At the LDA level, rock salt BaO (pressurized to 3 GPa) shows a mean linear thermal expansion coefficient at 300 K of 8.892 10⁻⁶/K, a mean Grüneisen parameter at 300 K of 1.361, a heat capacity at constant pressure at 300 K of 47.02 J/(mol K) and an entropy at 298.15 K of 68.30 J/(mol K). In experiments on BaO (Fm-3m) at ambient pressure, the linear thermal expansion coefficient is 12.8 10⁻⁶/K, the Grüneisen parameter is 1.56, the heat capacity is 47.4 J/(mol K) (298.15 K) and the standard entropy is 70.42 J/(mol K) (298 K).

At the self-consistent phonons (a learned potential corrected by r2SCAN, on DFT's structure as the potential relaxed it when warm) level, ordered Hf$_{0.5}$Zr$_{0.5}$O$_{2}$ [P-4m2] (temperature: 300) shows a vibrational free energy at 300 K by SCPH in a potential corrected to r2SCAN of 39.5 meV per atom, a vibrational entropy at 300 K by SCPH in a potential corrected to r2SCAN of 57.9 J/(mol K) and a temperature from which it is stable by SCPH in a potential corrected to r2SCAN of 0.0 K.

According to PET-OMAD-S (machine-learned potential), CaAl2Si2-type As$_{2}$BaMg$_{2}$ has a lowest optical phonon at the zone centre (negative if imaginary) of 91.11 cm⁻¹, a mean linear thermal expansion coefficient at 300 K of 13.42 10⁻⁶/K, a thermal expansion coefficient across the c axis at 300 K of 14.31 10⁻⁶/K, a thermal expansion coefficient along the c axis at 300 K of 11.64 10⁻⁶/K, a mean Grüneisen parameter at 300 K of 1.266 and a heat capacity at constant pressure at 300 K of 119.70 J/(mol K).

According to PET-OMAD-S (machine-learned potential), silver subfluoride (Ag$_{2}$F) [P-3m1] has an entropy at 298.15 K of 116.91 J/(mol K).